First-principles data

At the DFT (r2SCAN) level, orthorhombic Ag3 La3 Pd2 (No. 63) shows a principal EFG component Vzz at the Pd site of -11.1 ×10²¹ V/m², an EFG asymmetry parameter η at the Pd site of 0.88, a magnitude of the Pd quadrupole coupling constant of 177 MHz and a highest Pd NQR frequency of 47.8 MHz. At the r²SCAN+U level, tetragonal Cr1 Ir1 O6 Sb1 (No. 102) shows a principal EFG component Vzz at the Cr site of 1.51 ×10²¹ V/m², an EFG asymmetry parameter η at the Cr site of 0.54, a magnitude of the Cr quadrupole coupling constant of 5.47 MHz, a highest Cr NQR frequency of 2.86 MHz, a principal EFG component Vzz at the Sb site of 7.47 ×10²¹ V/m² and an EFG asymmetry parameter η at the Sb site of 0.22. At the DFT (r2SCAN) level, A15 Ti₃Sb shows a principal EFG component Vzz at the Ti site of -1.35 ×10²¹ V/m², an EFG asymmetry parameter η at the Ti site of 0.00, a magnitude of the Ti quadrupole coupling constant of 8.06 MHz, a highest Ti NQR frequency of 1.73 MHz and a principal EFG component Vzz at the Sb site of 0.00 ×10²¹ V/m². At the DFT (r2SCAN) level, monoclinic Cr3 Fe1 Hf2 (No. 12) shows a principal EFG component Vzz at the Hf site of -3.85 ×10²¹ V/m², an EFG asymmetry parameter η at the Hf site of 0.59, a magnitude of the Hf quadrupole coupling constant of 314 MHz, a highest Hf NQR frequency of 64.8 MHz, a principal EFG component Vzz at the Fe site of -4.99 ×10²¹ V/m² and an EFG asymmetry parameter η at the Fe site of 0.85. According to DFT (r2SCAN), wurtzite GaAs has a principal EFG component Vzz at the Ga site of 0.32 ×10²¹ V/m², an EFG asymmetry parameter η at the Ga site of 0.00, a magnitude of the Ga quadrupole coupling constant of 1.34 MHz, a highest Ga NQR frequency of 0.672 MHz, a principal EFG component Vzz at the As site of 1.02 ×10²¹ V/m² and an EFG asymmetry parameter η at the As site of 0.00. At the DFT (r2SCAN) level, Sc4AsS4 (I4/m) shows a principal EFG component Vzz at the Sc site of 1.05 ×10²¹ V/m², an EFG asymmetry parameter η at the Sc site of 0.56, a magnitude of the Sc quadrupole coupling constant of 5.60 MHz, a highest Sc NQR frequency of 1.16 MHz, a principal EFG component Vzz at the As site of 8.71 ×10²¹ V/m² and an EFG asymmetry parameter η at the As site of 0.00. According to DFT (r2SCAN), tetragonal Mg1 Mn1 Rh2 (No. 123) has a principal EFG component Vzz at the Mg site of 0.04 ×10²¹ V/m², an EFG asymmetry parameter η at the Mg site of 0.17, a magnitude of the Mg quadrupole coupling constant of 0.198 MHz, a highest Mg NQR frequency of 0.059 MHz, a principal EFG component Vzz at the Mn site of -0.33 ×10²¹ V/m² and an EFG asymmetry parameter η at the Mn site of 0.65. According to DFT (r2SCAN), monoclinic Hf1 Ni1 P1 Zr1 (No. 11) has a principal EFG component Vzz at the P site of 0.82 ×10²¹ V/m² and an EFG asymmetry parameter η at the P site of 0.26. According to r²SCAN+rVV10, GaSn2Sb (I-42d) has a principal EFG component Vzz at the Sb site of -0.09 ×10²¹ V/m², an EFG asymmetry parameter η at the Sb site of 0.00, a magnitude of the Sb quadrupole coupling constant of 1.23 MHz and a highest Sb NQR frequency of 0.370 MHz. At the DFT (r2SCAN) level, Ba2Ni2Ga3 (C2/m) shows a principal EFG component Vzz at the Ba site of -23.6 ×10²¹ V/m², an EFG asymmetry parameter η at the Ba site of 0.50, a magnitude of the Ba quadrupole coupling constant of 135 MHz, a highest Ba NQR frequency of 70.2 MHz, a principal EFG component Vzz at the Ni site of 2.59 ×10²¹ V/m² and an EFG asymmetry parameter η at the Ni site of 0.93. At the DFT (r2SCAN) level, tetragonal Pt1 Ta1 Zr2 (No. 123) shows a principal EFG component Vzz at the Zr site of 2.34 ×10²¹ V/m², an EFG asymmetry parameter η at the Zr site of 0.00, a magnitude of the Zr quadrupole coupling constant of 9.94 MHz, a highest Zr NQR frequency of 2.98 MHz, a principal EFG component Vzz at the Ta site of 24.8 ×10²¹ V/m² and an EFG asymmetry parameter η at the Ta site of 0.00. At the DFT (r2SCAN) level, hexagonal Cu3 Si1 (No. 194) shows a principal EFG component Vzz at the Si site of -1.40 ×10²¹ V/m² and an EFG asymmetry parameter η at the Si site of 0.00.